LaRuC (P4/nmm) was studied in GGA-PBE (remark: doubtful: it includes the strain energy of another functional's geometry), where its heat of formation equals 0.01 eV atom⁻¹.

tetragonal Bi3Ac2LaTe2 (#139) (wavelength: 633, thickness: 10) was studied in PBEsol, from the optical spectrum, where its plasma frequency ωp of the free electrons equals 4.21 eV.

Within VASP (PBEsol with hybrid band edges), zinc-doped GaAs with a dopant concentration of 10^17.85 cm⁻³, annealed at 400 °C after growth at 600 °C, an anion share of 0.38 and a hydrogen partial pressure of 10^−1 bar (remark: in holes, at the solubility limit) is found to have a log₁₀(doping limit/cm⁻³) of 19.23.

LuOI (Pmmn) was studied in r2SCAN+D4, where its mass density equals 6.83 g/cc and its formation energy with respect to competing phases equals 47 meV/atom.

tetragonal Bi8Ni8SI (#75) was studied in GGA-PBE, where its heat of formation equals -0.15 eV atom⁻¹.

Within r2SCAN, at 300 K with vibrations, monoclinic TiLi4GeO6 (#8) is found to have a r2SCAN volume at 300 K including vibrational effects of 11.04 Å3/atom.

rhombohedral MgBi2I2 (#166) was studied in r2SCAN+rVV10, where its mass density equals 6.40 g/cc, its formation energy with respect to competing phases equals 35 meV/atom, its cohesive energy per atom equals 2.66 eV atom⁻¹ and its density of states at the Fermi energy equals 0.07 per eV per atom.

Within r2SCAN, with a core hole, triclinic CH3O2N (#2) (element: O) is found to have an average O 1s binding energy (core-hole method) of 530.41 eV and a ΔEB of O 1s (max − min over sites) of 1.32 eV.

Within r²SCAN, CsZnInF6 (Imma) is found to have a high-frequency dielectric constant of 2.20, a lowest zone-center optical phonon frequency of 21 cm^-1 and a highest Γ-point phonon frequency including LO–TO splitting of 539 cm^-1.

Sc5N4 (R-3m) was studied in r²SCAN, where its mass density equals 4.01 g/cc, its formation energy with respect to competing phases equals 16 meV/atom, its cohesive energy per atom equals 6.31 eV atom⁻¹ and its density of states at the Fermi energy equals 0.28 per eV per atom.

Within GGA-PBE, Zr2Co2Sn (P4/mbm) is found to have a mass density of 8.16 g/cc, a formation energy with respect to competing phases of 11 meV/atom, a cohesive energy per atom of 5.55 eV atom⁻¹ and a density of states at the Fermi energy of 0.85 per eV per atom.

Within r2SCAN+rVV10, orthorhombic LiCsBrCl (#63) is found to have a calculated minimum direct energy gap of 5.48 eV.

Within r2SCAN+U, MnTaO3F (P41) is found to have a calculated minimum direct energy gap of 2.84 eV.

Within optB88-vdW, a 2D sheet of monoclinic SnTiS2Se2 (#6) (1-layer slab) (remark: doubtful: it includes the strain energy of another functional's geometry) is found to have a cleavage energy Ecl of 0.32 J/m2.

Within r²SCAN, orthorhombic LiK2As (#63) is found to have a heat of formation of -0.59 eV atom⁻¹.

orthorhombic MgCrO4 (magnesium chromate) (#63) was studied in HSE, where its calculated bandgap equals 3.79 eV.

Within r2SCAN+rVV10, orthorhombic IrCoS3 (#33) is found to have a heat of formation of -0.51 eV atom⁻¹.

Within r²SCAN, trigonal HfIn2Se4 (#156) is found to have a heat of formation of -1.03 eV atom⁻¹.

Measurements on K2Si4O9 (amorphous) find a refractive index of 1.495 (at 589 nm). Within r2SCAN, of the electrons alone, at long wavelengths, potassium tetrasilicate wadeite is found to have a refractive index (RI) of 1.617 and a double refraction of 0.011.

monoclinic MgLa2SiS6 (#14) was studied in GGA-PBE, where its mass density equals 4.09 g/cc, its formation energy with respect to competing phases equals 116 meV/atom and its cohesive energy per atom equals 4.80 eV atom⁻¹.

Within DFT-LDA, a 2D sheet of β-lead(II) oxide (#57) (layer count 2) is found to have a cleavage energy Ecl of 0.27 J/m2.

CsCl-type TlYb was studied in GGA-PBEsol, where its product λ⟨ω²⟩ of EPC constant and mean square phonon frequency equals 15 meV² and its ω_log equals 6.9 meV.

rhombohedral Al3Ba3SiGe2H3 (#146) was studied in r2SCAN+D3(BJ), where its harmonic average of the effective mass of holes over crystal directions equals 0.737 m_e.

Within GGA-PBEsol, tetragonal Zn2MgSe3 (#119) is found to have a second-order elastic constant C13 of 49.17 GPa, a second-order elastic constant C33 of 79.45 GPa, a second-order elastic constant C44 of 29.58 GPa, a Poisson's ratio (Hill) of 0.330, a speed of sound (longitudinal, polycrystalline) of 4.395 km/s and a shear sound speed (polycrystalline) of 2.212 km/s.